Computed values

[DFT (r2SCAN)] Ni2Pd4AgBi [P4/mmm]: conventional cell volume = 122.9 Å³, number of formula units Z = 1, volume per atom = 15.36 Å³